First-principles data

We ran HSE06 hybrid DFT on a Zr-on-Sn antisite in Zr3Sn2Se8 (space group No. 12) (remark: further charges may be stable) and found that its transition level above valence band (+2/+1) is 0.90 eV, its transition level below conduction band (+2/+1) is 0.00 eV, its transition level above valence band (+1/0) is 0.90 eV and its transition level below conduction band (+1/0) is 0.00 eV. When HeZn6O6 (space group Pm-3) is calculated with r2SCAN meta-GGA, the nearest neighbours (Zn–O) is 1.97 Å and the nearest neighbours (He–O) is 3.12 Å.